{"formula": "Ag2HgSiTe3Se", "sg": "Cm, #8", "xc": "HSE06 with spin–orbit coupling", "undoped thermopower S at 600 K with relaxation time inversely proportional to the DOS [uV/K]": -516, "undoped thermopower S at 900 K with relaxation time inversely proportional to the DOS [uV/K]": -362}
{"formula": "NpAl2", "sg": "Fd-3m, #227", "case": "(100)-oriented surface, terminated by Np over 2 Al", "xc": "r²SCAN", "E_vac − EF [eV]": 2.79}
{"formula": "cubic Ca3SnO(110) on trigonal Se(10-10)", "xc": "r²SCAN+rVV10", "W_sep [J/m²]": 1.94, "shortest interfacial contact distance [angstrom]": 2.59}
{"formula": "Mg5Ir4Sn", "sg": "C2/m, #12", "xc": "r²SCAN", "free-carrier plasma energy without interband screening [eV]": 4.16, "minimum unscreened ħω_p over polarizations [eV]": 3.71, "lowest plasmon energy ħω_pl [eV]": 18.11, "quasi-static Q_LSPR (−ε1/ε2) at 633 nm": 0.44, "fraction of incident sunlight absorbed by an opaque specimen [%]": 38, "daylight transmittance of a 10 nm film [%]": 30}
{"formula": "Sn3Si4Ge7", "sg": "R3m", "case": "R3m order with 29% unlike pairs", "xc": "PET-OMat-S (machine-learned potential)", "frequency of the lowest Γ-point optical mode (negative values denote imaginary frequencies) [cm-1]": 29.99}
{"formula": "Ca2Zn2Ga", "sg": "C2/c, #15", "xc": "r²SCAN", "average Bader charge of Ca [e]": 1.32, "average Bader charge of Zn [e]": -0.83, "average Bader charge of Ga [e]": -0.98}
{"formula": "WMo2CrC4", "sg": "Cm", "xc": "GGA-PBEsol", "formation energy from the elements [eV atom⁻¹]": -0.16}
{"formula": "MgZnSn2As4", "sg": "I-4, #82", "case": "indium on the tin site (site 1 of 2), 1 of 10 replaced", "xc": "SevenNet-0 (machine-learned potential)", "ΔE_sub [eV]": -0.05}